Calculated properties

crystal	symmetry	theory	electron band mass [m_0]
C15H14O5	P2_1	r²SCAN+rVV10	13.00